First-principles data

When the La-Cu-Zn-Al compound La2CuZn4Al3 (space group No. 115) is calculated with DFT (r2SCAN), the bulk modulus B0 is 79 GPa.
We ran DFT (r2SCAN) on YCoNi2Ga4 (space group R-3m) and found that its Ga 4s electron count per atom (filled states) is 1.1, its centre of gravity of the occupied Ga 4s states with respect to the Fermi energy is -7.15 eV, its Ga 4p electron count per atom (filled states) is 2.4 and its centre of gravity of the occupied Ga 4p states with respect to the Fermi energy is -3.81 eV.
We ran hybrid DFT (HSE06) on MoTeO2F6 (space group No. 8) and found that its calculated energy gap is 4.38 eV.
We ran DFT (r2SCAN) on the Sr-La-Ga compound SrLaGa3 (space group No. 63) and found that its interband part of Im ε(ω) at a photon energy of 3 eV is 11 and its interband part of Im ε(ω) at a photon energy of 5 eV is 7.3.
When magnesium interstitial migration in bixbyite yttrium sesquioxide (space group No. 206) (2+ charge state) is calculated with DFT (r2SCAN), the migration barrier in all three dimensions is 1.05 eV.
When BaPt2CuZn4 (space group R-3m) is calculated with DFT (r2SCAN), the 400–700 nm absorption cross section per volume of a sphere in water in the small-particle limit is 28 μm²/μm³ and the 700–1350 nm absorption cross section per volume of a sphere in water in the small-particle limit is 3.2 μm²/μm³.
When CaRhAs (space group P-62m) is calculated with DFT (r2SCAN), the 3d-projected local density of states at the Fermi level per eV per calcium atom is 0.10, the 4d-projected local density of states at the Fermi level per eV per rhodium atom is 0.31, the 4s-projected local density of states at the Fermi level per eV per arsenic atom is 0.009 and the 4p-projected local density of states at the Fermi level per eV per arsenic atom is 0.17.
We ran r2SCAN+rVV10 on monoclinic NbAs2(001) on a cubic GeTe(110) substrate and found that its smallest cross-interface atomic separation is 2.53 Å and its interface dipole is -0.486 eV.
We ran DFT (r2SCAN) on the La-In-Ga compound La3In2Ga (space group No. 164) and found that its atomic volume is 29.6 Å3/atom.
We ran r2SCAN+rVV10 on TlPaBr6 (space group R-3) and found that its absolute value of the nuclear quadrupole coupling constant of bromine is 71.0 MHz and its Br NQR frequency ν_NQR (highest line) is 36.7 MHz.
We ran r2SCAN+rVV10 on C13H10IN3O7 (space group No. 2) and found that its electric field gradient Vzz at I is 109 ×10²¹ V/m², its quadrupole asymmetry parameter for iodine is 0.03, its absolute value of the nuclear quadrupole coupling constant of iodine is 1820 MHz and its I NQR frequency ν_NQR (highest line) is 546 MHz.
We ran r2SCAN+rVV10 on an AgAlSiSe4(100) slab (space group No. 82) (different surface termination) and found that its E_surf is 0.77 J m⁻².